First-principles data

crystal & space group & method & result \\
\hline
InCu2SiS4 & I-42m & LDA & volume of the unit cell (Z = 2) 301.3 Å³ \\
CuInSe2 & R3m & MACE-MPA-0 (machine-learned potential) & volume of the unit cell (hexagonal axes) 302.9 Å³; number of formula units Z 3 \\
In2GaAlP4 & I-4 & r2SCAN & volume of the unit cell (16 atoms) 366.1 Å³; volume per atom 22.88 Å³ \\
HfV4Mo3 & P4/mmm & r2SCAN & volume of the unit cell (Z = 1) 120.2 Å³; volume per atom 15.03 Å³ \\
CaAl2C2 & P-3m1 & r2SCAN & volume of the unit cell 64.80 Å³; number of formula units Z 1 \\
Sr2Cu3O5 & Cmmm & r2SCAN & volume of the unit cell (Z = 2) 262.8 Å³ \\
Zr2NbReS8 & Imm2 & rVV10 & volume of the unit cell 499.6 Å³; number of formula units Z 2 \\
thenardite-type Ag2SO4 & - & SevenNet-0+D3(BJ) (machine-learned potential) & volume of the unit cell (Z = 8) 772.1 Å³ \\
Lu2PN2 & I4/mmm & BEEF-vdW & volume of the unit cell (10 atoms) 162.4 Å³ \\
UCoSn & P-62m & r2SCAN & volume of the unit cell (9 atoms) 176.8 Å³ \\
Ba2TlVO6 & Fm-3m & SCAN & volume of the unit cell 558.6 Å³; number of formula units Z 4 \\
Be2SnSiP4 & I-4 & HSE06 & volume of the unit cell 289.4 Å³; number of formula units Z 2 \\
SrCaLa4O8 & Amm2 & r2SCAN & volume of the unit cell (28 atoms) 475.4 Å³ \\
LuAg & Pm-3m & PBEsol & volume of the unit cell (Z = 1) 43.04 Å³ \\
Sc4BS3 & Cmmm & r2SCAN & volume of the unit cell (16 atoms) 274.9 Å³ \\
Hf3SnO8 & P-4m2 & LDA & volume of the unit cell (Z = 1) 129.5 Å³ \\
Si3GeSn2 & Imm2 & PBE & volume of the unit cell (12 atoms) 310.9 Å³ \\
AgSnCl3 & R-3 & PBEsol & volume of the unit cell (hexagonal axes, Z = 6) 791.0 Å³; volume per atom 26.37 Å³ \\
HfSi7C8 & R3m & r2SCAN & volume of the unit cell (hexagonal axes) 527.7 Å³; number of atoms in the cell 48 \\
Si2N2O & Cmc21 & PBEsol & volume of the unit cell (Z = 4) 239.5 Å³ \\
RbO3Cl & P21/m & PBEsol & volume of the unit cell (10 atoms) 192.8 Å³ \\
ZnSnP2 & P-4m2 & r2SCAN+rVV10 & volume of the unit cell (Z = 1) 89.36 Å³; volume per atom 22.34 Å³ \\
beta-Sn & I41/amd & PET-OMat-S (machine-learned potential) & volume of the unit cell 113.9 Å³; number of atoms in the cell 4 \\
Ta4Ni & I4/m & r2SCAN+rVV10 & volume of the unit cell 165.1 Å³; number of atoms in the cell 10 \\